DFT results

According to WC, NiAs-type NiSb (at 10 GPa) has a computed bandgap of 0.00 eV.

According to DFT-HSE06, CsAl3 in I-4m2 has a computed bandgap of 0.18 eV.